Lu$_{2}$SnO$_{4}$ [P$\bar{1}$, No. 2] by r2SCAN+rVV10 => unit cell volume 643.0 Å³, number of formula units Z 6
CrPd$_{2}$Ni$_{3}$P$_{3}$ [Amm2, No. 38] by PBEsol => volume of the unit cell (18 atoms) 212.6 Å³